DFT results

compound, space group, method, result
RbC2N2Br, C2/m, DFT (PBEsol), volume of the unit cell (Z = 2) 342.3 Å³
Rb₂SrPbBr₆, P2₁/c, PET-OMat-S (machine-learned potential), volume of the unit cell 800.3 Å³; number of atoms in the cell 20
Sc₂Hf₂BiSb, I4mm, r2SCAN meta-GGA, volume of the unit cell 279.2 Å³; number of atoms in the cell 12
trilithium hexahydroaluminate (Li₃AlH₆), R3̄, DFT (PBE), volume of the unit cell (hexagonal axes) 526.2 Å³; number of formula units Z 6